* ordered Mg0.5Zn0.5O (R-3m, #166): PET-OMat-S (machine-learned potential) unit cell volume (hexagonal axes) 119.1 Å³, number of atoms in the cell 12